First-principles data

Task: estimate the PET-OMat-S (machine-learned potential) result for SiGe9 in Imm2.
Answer: cell volume 470.6 Å³ and number of formula units Z 2